DFT results

Within r²SCAN+D4, Li2H4SeO6 [C2/m] is found to have a total spin moment of 0.00 μB/formula unit. Ba7Sc6Al2O19 [P63/mmc] was studied in r²SCAN, where its net magnetic moment equals 0.00 μB per formula unit. RuCo [Cmmm] was studied in DFT-LDA (remark: another spin order may be lower), where its magnetic moment equals 1.74 μB per formula unit. Ag2HgSiS4 [I-42m, #121] was studied in r²SCAN, where its total magnetic moment equals 0.00 μB per formula unit. Within r²SCAN, KGaSnSe4 [P2, #3] is found to have a magnetic moment of 0.00 μB per formula unit. Ba2La4CuPtO10 [Cmmm, #65] was studied in r²SCAN+U (remark: the magnetic order is undecided), where its magnetic moment equals 1.00 μB/formula unit. Within r²SCAN, Pt4B3 [P-3m1, #164] is found to have a total moment μ_tot of 0.00 μB per formula unit. V6Si5 [Ibam, #72] was studied in r²SCAN, where its magnetic moment equals 1.31 μB/formula unit.